[r²SCAN] InGa4P5 in I-4m2: unit cell volume (20 atoms) = 425.5 Å³
[r2SCAN+U] SrCoO(AsO4) in C2/c: unit cell volume = 405.1 Å³, number of atoms in the cell = 32
[r2SCAN+rVV10] rubidium sodium thallium selenide (Rb2Na3TlSe4) in P4_2/mcm: unit cell volume = 612.0 Å³, number of formula units Z = 2
[r2SCAN+U] iron vanadium oxide (FeV2O4) in Fd-3m: unit cell volume (Z = 8) = 609.3 Å³
[GGA-PBEsol] Co-Ni-Cu-Ru compound Co4Ni4Cu5Ru in Pm: unit cell volume (Z = 1) = 153.7 Å³
[r2SCAN+rVV10] rubidium thallium tin iodide (RbTl2Sn2I7) in Imm2: unit cell volume = 1085 Å³, number of atoms in the cell = 24
[PET-OMat-S (machine-learned potential)] Pt2Cu3Al5 in P4/mmm: unit cell volume (Z = 1) = 139.7 Å³
[PBE+U] manganese chromium vanadium oxide (MnCr2VO8) in C2/m: conventional cell volume = 589.9 Å³, number of formula units Z = 4
[r²SCAN] TaAu3 in Pm-3m: cell volume (Z = 1) = 70.91 Å³, volume per atom = 17.73 Å³
[MACE-MPA-0 (machine-learned potential)] C1 Hf1 N1 Ti1 in P4/mmm: cell volume (Z = 1) = 44.07 Å³
[TPSS] antifluorite Na2Se in Fm-3m: conventional cell volume (Z = 4) = 320.6 Å³
[GGA-PBEsol] thallium mercury telluride (Tl2HgTe2) in P2_1/m: cell volume V (10 atoms) = 313.8 Å³
[r²SCAN] Ti-Al compound Ti2Al3 in Fdd2: unit cell volume = 640.4 Å³, number of atoms in the cell = 40
[r2SCAN+rVV10] Cs1 Ge2 I7 Rb2 in C2/m: conventional cell volume (Z = 2) = 1026 Å³
[HSE06] Pb3Zr2TiO9 in P3m1: cell volume (Z = 1) = 207.6 Å³, volume per atom = 13.84 Å³
[r2SCAN+U+rVV10] MnFeO2(OH) in P21/m: cell volume V (Z = 2) = 118.8 Å³
[GGA-PBE] BiPO5 in Cc: volume of the conventional unit cell (28 atoms) = 413.3 Å³
[rev-vdW-DF2] Bi3 Ge1 Sb1 Se7 in P3m1: unit cell volume = 336.7 Å³, number of formula units Z = 1, volume per atom = 28.06 Å³
[r²SCAN] C2 Mo3 N2 Zr1 in P-3m1: unit cell volume = 87.67 Å³, number of formula units Z = 1
[B1WC] rubidium cesium rhodium fluoride (Rb2CsRhF6) in Fm-3m: unit-cell volume (40 atoms) = 819.3 Å³
[HSEsol] C1 N2 Ti1 V2 in P-3m1: cell volume (6 atoms) = 51.96 Å³
[PET-OMat-S (machine-learned potential)] In-Al compound InAl5 in Pmmm (remark: doubtful: it relaxed to a cell whose proportions differ from the given one's by over 8%): unit cell volume (6 atoms) = 111.9 Å³
[PBE+D3] Br3 Cl3 Cs2 Sn2 in Pmmm: unit cell volume (10 atoms) = 370.8 Å³, volume per atom = 37.08 Å³
[HSE06] Hf-Ru-Ir-Al compound HfRuIrAl in F-43m: conventional cell volume = 241.0 Å³, number of formula units Z = 4
[r2SCAN+rVV10] thulium indium oxide (Tm3InO) in Pm-3m: volume of the unit cell = 100.2 Å³, number of atoms in the cell = 5
[MACE-MPA-0 (machine-learned potential)] cadmium mercury zinc sulfide (CdHg3ZnS5) in R3m: unit cell volume (hexagonal axes) = 766.3 Å³, number of formula units Z = 3
[rev-vdW-DF2] Cl2 Ge2 O2 Zn1 in P-1: unit-cell volume (7 atoms) = 122.9 Å³, volume per atom = 17.56 Å³
[r2SCAN+rVV10] rubidium radium plutonium oxide (Rb4RaPu3O12) in Cm: unit cell volume (Z = 2) = 756.8 Å³
[SevenNet-l3i5 (machine-learned potential)] calcite-type indium(III) borate: unit-cell volume (hexagonal axes) = 326.7 Å³, number of atoms in the cell = 30
[SevenNet-l3i5+D3(BJ) (machine-learned potential)] H2 Li2 O1 S1 in Pm: volume of the conventional unit cell = 62.90 Å³, number of formula units Z = 1
[MS-B86bl] VRu3 in Pm-3m: cell volume V = 53.80 Å³, number of formula units Z = 1
[r²SCAN] Li-Ir-Sn compound Li2IrSn in F-43m: volume of the unit cell = 242.9 Å³, number of formula units Z = 4